DFT results

monoclinic CaZnP [C2/m, no. 12]
functional: r²SCAN+rVV10
cell volume (Z = 4): 250.3 Å³

δ-Al3Ni2 [P-3m1]
functional: GGA-PBE
cell volume: 69.40 Å³
number of atoms in the cell: 5

SiGe [P-3m1]
functional: r²SCAN+rVV10
cell volume (4 atoms): 85.14 Å³
volume per atom: 21.28 Å³

monoclinic Ag2ZnGeTe4 [Pc, no. 7]
functional: r²SCAN+rVV10
cell volume: 959.0 Å³
number of atoms in the cell: 32
volume per atom: 29.97 Å³